DFT results

Q: What does DFT-r2SCAN give for BaSrYCu4O8 (Amm2)?
A: The formation energy is -1.90 eV per atom.

Task: estimate the DFT-r2SCAN result for NiCuAg3 (Pbcm, No. 57).
Answer: formation energy 0.03 eV per atom

Task: estimate the r2SCAN+U+rVV10 result for C10H16CoO10 (P-1, No. 2).
Answer: formation energy -0.69 eV per atom

Task: estimate the DFT-HSE06 result for Pb2Zn2Se3Te (C2).
Answer: formation energy -0.54 eV per atom

Task: estimate the MS-PBEl result for RbCuS (I4/mmm, No. 139) (initial symmetry I-4m2).
Answer: formation energy -0.71 eV per atom

Q: What does DFT-r2SCAN give for Y10RuAg3 (P6_3/mmc, No. 194)?
A: The formation energy is -0.24 eV per atom.

Q: What does DFT-r2SCAN give for Ba8Ag2P (C2/m)?
A: The formation energy is -0.35 eV per atom.

Task: estimate the revTPSS result for Y2BiO2 (I4/mmm) (remark: doubtful: it includes the strain energy of another functional's geometry).
Answer: formation energy -2.77 eV per atom

Q: What does DFT-r2SCAN give for Ta4Au (Fmmm, No. 69)?
A: The formation energy is -0.05 eV per atom.

Q: What does DFT-r2SCAN give for TiTa2V2B6 (Cmmm, No. 65)?
A: The formation energy is -0.93 eV per atom.

Task: estimate the r2SCAN-L result for TeSe (P6_3/mmc, No. 194).
Answer: formation energy 0.26 eV per atom

Q: What does PET-OMat-S (machine-learned potential) give for TaMo4VC3 (P3m1)?
A: The formation energy is -0.29 eV per atom.

Task: estimate the r2SCAN+rVV10 result for C16H10BrN4O3Re (P-1, No. 2).
Answer: formation energy -0.16 eV per atom

Q: What does DFT (LDA) give for La2Fe3 (P-3m1, No. 164) (remark: doubtful: it includes the strain energy of another functional's geometry)?
A: The formation energy is 0.02 eV per atom.

Task: estimate the r2SCAN+rVV10 result for C10H6CoN6NaO8 (P-1, No. 2).
Answer: formation energy -0.42 eV per atom

Task: estimate the r2SCAN+rVV10 result for Rb2NaLuI6 (Fm-3m, No. 225).
Answer: formation energy -1.57 eV per atom